According to PBEsol+DMFT, TiCo$_{6}$Al$_{6}$ (space group Immm, no. 71) ((001) in-plane biaxial strain of -2%) has an electronic specific-heat coefficient γ of 52.88 mJ/(mol K²).